Simulation summary

When tetragonal Cd₅Te₄S in I4̄ is calculated with DD-r²SCANH with spin-orbit coupling, the excess of the least direct gap over the band gap by DD-r2SCANH is 0.00 eV.
We ran DFT-HSE06 on a Sb atom occupying a Sn lattice site in orthorhombic In₂SnO₅ in Cmcm and found that its transition level above valence band (+1/0) is 2.89 eV and its transition level below conduction band (+1/0) is 0.03 eV.
We ran HSE06 with spin–orbit coupling on SbAsTeSe2 in R3m and found that its undoped conductivity over relaxation time (300 K) is 0.0014 ×10¹⁸ per Ω m s, its undoped conductivity over relaxation time (600 K) is 0.11 ×10¹⁸ per Ω m s and its undoped conductivity over relaxation time (900 K) is 0.69 ×10¹⁸ per Ω m s.
We ran DFT-r2SCAN on C substituting for Si at the NiSi₂(110)/Si(110) interface (1.59×10¹⁴ per cm²) (remark: another sort of site lies lower; an idealized interface; this method failed its lab check) and found that its energy relative to the main interface site (in place of Si, in the interior of Si) is 0.28 eV, its energy relative to the main interface site (in place of Si, in the fifth atomic layer of Si) is 0.26 eV, its energy relative to the main interface site (in place of Si, in the third atomic layer of Si) is 0.18 eV, its energy relative to the main interface site (in place of Si, in the second atomic layer of Si) is 0.00 eV, its energy relative to the main interface site (in place of Si, in the first atomic layer of Si) is 0.45 eV and its energy relative to the main interface site (as an interstitial, in the interface) is 0.03 eV.
When V4AuGaN2 in P-6m2 is calculated with r²SCAN with spin–orbit coupling, the orbital moments (spins along c, Au) is 0.022 μB and the orbital moments (spins along a, Au) is 0.014 μB.
When orthorhombic La₂MnCoSi₆ in Amm2 is calculated with DFT-r2SCAN, the lowest optical phonon at the zone centre (negative if imaginary) is 101.5 cm⁻¹.
We ran LAK on AuSn2Sb in R-3m (+2% biaxial strain in the (0001) plane) and found that its volume is 28.7 Å³/atom.
We ran DFT-HSE06 on orthorhombic CaCdHgF₆ in Imm2 (remark: doubtful: it includes the strain energy of another functional's geometry) and found that its formation energy is -2.63 eV/atom.
When monoclinic Mn₅S₈ in C2/m is calculated with DFT-r2SCAN, the mean Bader basin volume (Mn) is 9.6 Å³ and the mean Bader basin volume (S) is 23.7 Å³.
When tetragonal Na₂LiPO₄ in I4̄2m is calculated with HSE06+BSE, the binding energy of the lowest direct exciton is 1.472 eV and the refractive index at 589 nm with excitons is 1.595.
When rhombohedral Ga₂Al₂P₃Sb in R3m is calculated with PET-MAD-S 1.6 (machine-learned potential), the lowest optical phonon at the zone centre (negative if imaginary) is 50.56 cm⁻¹.
We ran r²SCAN+U on rhombohedral SrMn(BO₃)₂ in R3̄ and found that its mean phonon frequency (Sr) is 130 cm-1, its mean phonon frequency (Mn) is 347 cm-1, its mean phonon frequency (B) is 882 cm-1 and its mean phonon frequency (O) is 511 cm-1.
We ran r²SCAN+rVV10 on cubic GaTh₄Se₃ in Pm3̄m and found that its states at the Fermi level per eV per atom of its element (Ga 4s) is 0.015, its states at the Fermi level per eV per atom of its element (Ga 4p) is 0.49, its states at the Fermi level per eV per atom of its element (Th 6d) is 0.76, its states at the Fermi level per eV per atom of its element (Th 5f) is 0.51 and its states at the Fermi level per eV per atom of its element (Se 4p) is 0.053.
When tetragonal CsCuBr₂Cl in I4/mmm is calculated with r²SCAN+rVV10, the volume is 28.3 Å³/atom.
When trigonal TiMoSSe₃ in P3m1 is calculated with HSE06+D3(BJ), the density of states within about 0.2 eV of the Fermi level is 0.146 states/eV per atom, the shear modulus (Hill average) is 37.46 GPa, the Young's modulus (Hill average) is 93.00 GPa, the elastic constant C11 is 186.2 GPa, the elastic constant C12 is 52.39 GPa and the elastic constant C13 is 14.46 GPa.
We ran r²SCAN+U shifted to the HSE06 gap on K2NiPd2O6 in C2/m and found that its onset of direct absorption at 1 per μm is 2.85 eV, its computed onset above band gap is 0.03 eV, its onset of direct absorption at 10 per μm is 3.37 eV, its direct absorption at 589 nm is 0.00 per μm and its efficiency of an ideal solar cell 0.5 μm thick by direct absorption is 6.0 %.